DFT results

MgNiO2H2Cl2 (P3m1, no. 156) by r2SCAN+U+rVV10 → nearest neighbours (O–H) 0.97 Å, nearest neighbours (Mg–O) 2.08 Å, nearest neighbours (Ni–O) 2.09 Å, nearest neighbours (Ni–Cl) 2.43 Å, nearest neighbours (Mg–Cl) 2.51 Å
rock-salt PbSe (Fm-3m), electrons by r2SCAN + spin-orbit coupling (remark: The undoped crystal's own electrons and holes change the coefficient by 10 μV/K or more up to 10¹⁸ per cm³ at 300 K, up to 10¹⁹ at 600 K and up to 10¹⁹ at 900 K, and the second set's often at heavier doping and lower temperature too. Those values hang on the gap, and on giving electrons and holes the same relaxation time. r2SCAN usually makes a gap too narrow. HSE06 gives these bands a gap of 0.14 eV) → Seebeck coefficient at 900 K (doping 1e+18 per cm³) -11 μV/K, Seebeck coefficient at 900 K (doping 1e+19 per cm³) -91 μV/K, Seebeck coefficient at 900 K (doping 1e+20 per cm³) -146 μV/K
InCd2AgS4 (I-42m, no. 121), at a temperature of 300 K by r2SCAN+rVV10 → lattice thermal conductivity (a) 1.7 W/(m K), lattice thermal conductivity (b) 1.7 W/(m K), lattice thermal conductivity (c) 2.0 W/(m K)
YSn3Se6 (P21/m) by r2SCAN+rVV10 → plasma frequency 1.71 eV, rms Fermi velocity 3.27 ×10⁵ m/s, resistivity times mean free path 57.8 ×10⁻¹⁶ Ω m², lowest plasma frequency 1.05 eV, highest plasma frequency 2.16 eV, resistivity times mean free path along best axis 34.9 ×10⁻¹⁶ Ω m²
RbYbCl3 (P63/mmc) by r2SCAN+rVV10 shifted to the HSE06 gap → computed onset above band gap 0.02 eV, onset of direct absorption at 10 per μm 3.03 eV, direct absorption at 589 nm 0.00 per μm, efficiency of an ideal solar cell 0.5 μm thick by direct absorption 10.1 %
GeTeSe (P1, no. 1) by r2SCAN+rVV10 → exfoliation energy 17.0 meV/Å², exfoliation energy 71 meV/atom, layer step in vacuum level 0.11 eV
LuNixCr1−xO3 (x = 0.75) (P21/c, no. 14), randomly substituted solid solution by r2SCAN+U → mean nearest neighbour distances (Ni–O) 1.99 Å, mean nearest neighbour distances (Cr–O) 1.92 Å
C2H4K2N8O2 (P21/c) by r2SCAN+rVV10 (remark: without LO-TO splitting) → top optical phonon 3350 cm⁻¹
BaMnO4B (Pnma, no. 62) by r2SCAN+U → mean field temperature 102 K, Curie Weiss temperature 102 K, magnon bandwidth 28 meV, spin wave stiffness 2.8 meV Å², exchange stiffness 0.05 pJ/m
Sc4GeTeSe2 (P2/m, no. 10) by DFT (r2SCAN) → shear modulus 49.8 GPa, Young's modulus 123 GPa, Poisson ratio 0.24, density 5.10 g/cm³, hydrostatic bulk modulus 77.9 GPa, universal anisotropy index 0.48
Cs2NaAl3F12 (R-3m), (01-12) surface, ending in half a plane of F over F, from the bulk band edges by hybrid DFT (HSE06) → surface electron affinity 0.86 eV
ZnPdTi4 (P4/mmm, no. 123) by DFT (r2SCAN) → plasma frequency 3.59 eV, rms Fermi velocity 3.33 ×10⁵ m/s, resistivity times mean free path 13.3 ×10⁻¹⁶ Ω m², lowest plasma frequency 2.78 eV, highest plasma frequency 3.93 eV, resistivity times mean free path along best axis 11.2 ×10⁻¹⁶ Ω m²
SnAgZr (P-62m, no. 189) by WC (remark: doubtful: it includes the strain energy of another functional's geometry) → energy of formation -0.27 eV per atom
C10H16Cl4CuN2 (P1, no. 1) by hybrid DFT (HSE06) → computed band gap 2.90 eV
IrCa3O6 (R-3, no. 148) by DFT (r2SCAN) → bulk over shear modulus 2.43, longitudinal sound speed 6.03 km/s, transverse sound speed 3.11 km/s, mean sound speed 3.48 km/s, Debye temperature 432 K, minimum lattice thermal conductivity 1.2 W/(m K)
MgCdZn3S5 (R3m) by DFT-PBEsol → computed band gap 1.63 eV
Ca3In2Si4 (C2/m) by DFT (r2SCAN) → elastic constant (C44) 22.5 GPa, elastic constant (C55) 30.9 GPa, elastic constant (C66) 37.9 GPa, elastic constant (C15) 1.8 GPa, elastic constant (C25) -9.0 GPa, elastic constant (C35) -2.0 GPa
Ga16Co3Y4 (P4/mmm, no. 123), (203) surface plane, non-spin-polarized by DFT (r2SCAN) → surface energy 1.37 J/m²
TaNd3O7 (Cmcm, no. 63) by DFT (r2SCAN) → energy of formation -3.58 eV per atom
IrW3B3 (Cmcm, no. 63) by DFT (r2SCAN) → computed band gap with spin-orbit coupling 0.00 eV
Pt3In0.25Zn0.75 (Pm-3m, no. 221), randomly substituted solid solution by DFT (r2SCAN) → mean nearest neighbour distances (Pt–In) 2.81 Å, mean nearest neighbour distances (Pt–Zn) 2.76 Å
CrB-type vanadium monoboride (Cmcm, no. 63) by HSE06 + spin-orbit coupling → undoped conductivity over relaxation time (a, 300 K) 270 ×10¹⁸ per Ω m s, undoped conductivity over relaxation time (a, 600 K) 270 ×10¹⁸ per Ω m s, undoped conductivity over relaxation time (a, 900 K) 270 ×10¹⁸ per Ω m s, undoped conductivity over relaxation time (b, 300 K) 400 ×10¹⁸ per Ω m s, undoped conductivity over relaxation time (b, 600 K) 400 ×10¹⁸ per Ω m s, undoped conductivity over relaxation time (b, 900 K) 400 ×10¹⁸ per Ω m s
Zn4NiY5 (P4/mmm, no. 123) by DFT (r2SCAN) → electrons per atom (filled shells, Y 4d) 2.5, band centre from the Fermi level (filled shells, Y 4d) -1.80 eV, electrons per atom (filled shells, Ni 3d) 8.9, band centre from the Fermi level (filled shells, Ni 3d) -1.74 eV, electrons per atom (filled shells, Zn 3d) 9.9, band centre from the Fermi level (filled shells, Zn 3d) -7.23 eV
NbTaGe4 (C2/m, no. 12) by DFT (r2SCAN) → wavelength (dip in reflectance) 610 nm, reflectance (dip in reflectance) 52 %
C4H12O3Si (P21/c, no. 14) by hybrid DFT (HSE06) → computed band gap 6.66 eV
a-In2O3–ZnO–SiO2 (28.2 mol% In2O3, 47.4 mol% ZnO, 24.4 mol% SiO2) by DFT (r2SCAN) (remark: a learned potential made the glass) → static dielectric constant 12.910
AuCa5Si2 (I4/mcm, no. 140) by DFT (r2SCAN) → plasma frequency 2.20 eV, rms Fermi velocity 3.22 ×10⁵ m/s, resistivity times mean free path 33.8 ×10⁻¹⁶ Ω m², lowest plasma frequency 2.03 eV, highest plasma frequency 2.28 eV, resistivity times mean free path along best axis 32.2 ×10⁻¹⁶ Ω m²
MnMgBiO6 (P-1, no. 2) by r2SCAN shifted to the HSE06 gap → computed onset above band gap 0.06 eV, onset of direct absorption at 10 per μm 1.47 eV, direct absorption at 589 nm 28 per μm, efficiency of an ideal solar cell 0.5 μm thick by direct absorption 31.6 %
TaZr3C4 (Cmmm, no. 65) by DFT (r2SCAN) → volume 12.5 Å³ per atom
Rb2GaSb2 (Pnma) by r2SCAN+rVV10 → electron density of states mass 1.4 m_e, effective density of conduction states at 300 K 4.3e+19 per cm³, distance to the next conduction band 0.23 eV, hole mass 2.2 m_e, hole density of states mass 4.6 m_e, effective density of valence states at 300 K 2.4e+20 per cm³
Al6Ca4O12S (I-43m, no. 217) by DFT (r2SCAN) → strongest Raman line 190 cm-1, strongest Raman line percent of area 24, strongest Raman line efficiency 13 ×10⁻⁹ per cm per sr, total Raman efficiency 53 ×10⁻⁹ per cm per sr, mean electronic permittivity 2.67
CaSr3H4Br4 (P4mm, no. 99) by r2SCAN+rVV10 → nearest neighbours (Ca–H) 2.41 Å, nearest neighbours (Sr–H) 2.48 Å, nearest neighbours (Ca–Br) 3.13 Å, nearest neighbours (Sr–Br) 3.16 Å